1. PdSiSe3 [C2/m]: hybrid DFT (HSE06) electronic dielectric constant 7.38, n 2.72, birefringence 0.824, optical reflectivity at photon energies below Eg 0.213, electronic polarisability 19.4 Å³ per formula unit
2. hafnium titanate [I4̄m2, tetragonal]: hybrid DFT (HSE06) electronic dielectric constant 4.48, n 2.12, birefringence 0.091, optical reflectivity at photon energies below Eg 0.128, electronic polarisability 9.77 Å³ per formula unit; vs measured: HfTiO4 (orthorhombic, Pbcn): refractive index 2.08 (film, at 550 nm, as deposited, XPS Hf:Ti 0.48:0.52)
3. BaCuLaSTe₂ [Cmcm, orthorhombic]: r²SCAN and r²SCAN+rVV10 (remark: has imaginary modes) electronic dielectric constant 7.61, n 2.76, birefringence 0.078, optical reflectivity at photon energies below Eg 0.219, electronic polarisability 29.0 Å³ per formula unit, largest ωLO among the polar modes 279 cm-1
4. AlCuSeTe [I2₁2₁2₁, orthorhombic]: DFT (r2SCAN) electronic dielectric constant 7.84, ionic part of the relative permittivity 1.86, n 2.80, birefringence 0.017, optical reflectivity at photon energies below Eg 0.224, electronic polarisability 16.2 Å³ per formula unit
5. Ba₅Mn₄O₂₁Y₈ [I4/m, tetragonal]: r²SCAN+U and HSE06 electronic dielectric constant 4.04, ionic part of the relative permittivity 15.2, n 2.01, birefringence 0.019, optical reflectivity at photon energies below Eg 0.113, electronic polarisability 66.5 Å³ per formula unit
6. La₂NiO₆Pt [P2₁/c, monoclinic]: r²SCAN+U and HSE06 electronic dielectric constant 5.34, ionic part of the relative permittivity 12.8, n 2.31, birefringence 0.028, optical reflectivity at photon energies below Eg 0.157, electronic polarisability 17.6 Å³ per formula unit
7. Cs₂F₇Fe₂O₈P₃ [Aea2, orthorhombic]: hybrid DFT (HSE06) electronic dielectric constant 2.39, n 1.55, birefringence 0.067, optical reflectivity at photon energies below Eg 0.046, electronic polarisability 26.4 Å³ per formula unit
8. In2S3 [Imm2]: r²SCAN and r²SCAN+rVV10 electronic dielectric constant 5.61, ionic part of the relative permittivity 6.19, n 2.37, birefringence 0.053, optical reflectivity at photon energies below Eg 0.165, electronic polarisability 18.7 Å³ per formula unit; vs measured: In2S3 (I41/amd): electronic permittivity 6.5; In2S3 (γ, P-3m1): refractive index 3.06 (300 K, As-doped)